First-principles data

Ba2 O6 Re1 Tc1 [Fm-3m] was studied in HSE06, where its unit-cell volume equals 521.6 Å³ and its number of formula units Z equals 4.
Within HSE06, 15R-zinc sulphide [R3m] is found to have a unit cell volume (hexagonal axes) of 599.4 Å³ and a number of formula units Z of 15.